magnesium mercury zinc selenide MgHgZn2Se4 (I-42m) | AM05 | ΔHf: -0.65 eV per atom
intermetallic MnRu2Ga (R-3m), (10-10) in-plane biaxial strain of -1.5% | PET-OMat-S (machine-learned potential) | strain energy per atom: 8.124 meV/atom | average of the two in-plane principal stresses (tension taken as positive): -6.592 GPa
Nb4VCo5 (P4/mmm) | BEEF-vdW | DOS within ~0.2 eV of EF: 1.101 states/eV per atom
K2Eu(CO3)2 (R-3m) | r2SCAN | energy separation to the next valence band of the same spin: 0.00 eV
cesium rubidium gold phosphide Cs3RbAu2P2 (Pm) | PET-MAD-S 1.6 (machine-learned potential) | lowest zone-center optical phonon frequency (negative if imaginary): 35.02 cm-1
calcium yttrium ruthenium oxide Ca2YRuO6 (Pc) | HSE06 | computed minimum direct energy gap: 2.94 eV
SbInF6 (R-3), (0001) in-plane biaxial strain of -2.25% | r2SCAN (remark: doubtful) | hole effective mass mh* harmonically averaged over directions: 1.772 m_0
non-crystalline InGaZnO4, C_O, ⟨…⟩ over sites | HSE06 (remark: this method failed its lab check; a learned potential made the glass; often metastable) | trap level Et − Ev (-2/-1): 2.70 eV | trap depth Ec − Et (-2/-1): -0.01 eV | trap level Et − Ev (-1/+1): 2.92 eV | trap depth Ec − Et (-1/+1): -0.23 eV | trap level Et − Ev (-2/0): 2.95 eV | trap depth Ec − Et (-2/0): -0.26 eV
Sr3Ag2Sn4 (C2/m) | r2SCAN | interband imaginary permittivity ε″ at 3 eV: 11 | interband imaginary permittivity ε″ at 5 eV: 5.4
alpha-Al2O3 (R-3c), Zn on Al's site next to a vacancy of Al | r2SCAN (remark: Zn_Al–v_Al(-4) may not be converged; Zn_Al–v_Al can rearrange into a lower defect) | trap level Et − Ev (-4/-3): 2.04 eV
strontium magnesium fluoride Sr4Mg6F19 (I23) | r2SCAN | 1D u_rms(Sr) at 298 K: 0.108 Å | 1D u_rms(Mg) at 298 K: 0.088 Å | 1D u_rms(F) at 298 K: 0.117 Å
melt-quenched amorphous SiO2–Al2O3–GeO2–ZnO (54.7 mol% SiO2, 11.7 mol% Al2O3, 16.8 mol% GeO2, 16.8 mol% ZnO) | r2SCAN with HSE06's shift (remark: a learned potential made the glass) | computed Tauc gap energy ET: 5.120 eV | n at 633 nm: 1.528
intermetallic Sc2FePd (P4/mmm) | r2SCAN | plasma energy: 5.30 eV | rms Fermi velocity ⟨v_F²⟩^(1/2): 4.54 ×10⁵ m/s | ρ0 × λ: 9.61 ×10⁻¹⁶ Ω m² | min. plasma freq.: 4.72 eV | largest principal plasma frequency: 5.57 eV | product of resistivity and electron mean free path along the most favourable axis: 8.29 ×10⁻¹⁶ Ω m²
intermetallic Y3Rh2In3 (P-62m) | r2SCAN | Y 4d electron count per atom (filled states): 2.0 | DOS-weighted average of E − EF over occupied Y 4d states: -2.20 eV | Rh 4d electron count per atom (filled states): 8.5 | DOS-weighted average of E − EF over occupied Rh 4d states: -2.18 eV | In 5s electron count per atom (filled states): 1.1 | DOS-weighted average of E − EF over occupied In 5s states: -5.75 eV
AsPO5 (P212121) | HSE06 | electronic dielectric constant: 2.96 | refractive index n: 1.72 | n_max − n_min: 0.049 | reflectance R (hν < Eg): 0.070 | optical polarizability: 7.43 Å³ per formula unit
lanthanum palladium platinum silicide La4PdPt3Si4 (P1), P1-ordered | r2SCAN-L | DOS within ~0.4 eV of EF: 0.642 states/eV per atom
NaBr(100) [Fm-3m]/RbTmO2(0001) [R-3m] heterojunction | r2SCAN+rVV10 with HSE06 band edges (remark: 4f levels left out) | band offset VBM(NaBr) − VBM(RbTmO2): -4.52 eV | band offset CBM(NaBr) − CBM(RbTmO2): -4.30 eV
intermetallic Mg3HfZr3 (P63/m) | r2SCAN | optical dielectric constant (real part, 633 nm): 1.4 | imaginary permittivity ε″ at 633 nm: 22
Ba4AsTe2Cl (P2/m) | r2SCAN+rVV10 | cell volume per atom: 39.4 Å³ per atom
Sn4PtS8Se2 (Cm), sheet, 2 layers | optB88-vdW | cleavage energy: 0.38 J/m^2
intermetallic Ca5Ga4 (C2/m) | r2SCAN (remark: metallic, and in good metals electrons carry most of the heat) | B/G: 1.64 | speed of sound (longitudinal): 4.49 km/s | shear-wave speed cs: 2.60 km/s | vm: 2.89 km/s | characteristic Debye temperature Θ: 286 K | lower limit of lattice thermal conductivity: 0.60 W/m-K
SrMoO4 (I41/amd) | PBEsol (remark: doubtful: two programs disagree under PBEsol) | hole effective mass mh* harmonically averaged over directions: 9.152 m_0
intermetallic Mg8ZnGa2 (C2/m) | r2SCAN | volume-normalised absorption cross-section of a small spherical particle in water over 400–700 nm: 7.1 μm²/μm³ | volume-normalised absorption cross-section of a small spherical particle in water over 700–1350 nm: 2.5 μm²/μm³
intermetallic MnAuZn (P-62m) | r2SCAN+SOC | m_orb(Mn) for M ∥ c: -0.007 μ_B | m_orb(Zn) for M ∥ c: -0.001 μ_B | zinc orbital moment m_orb for S ∥ a: -0.002 μ_B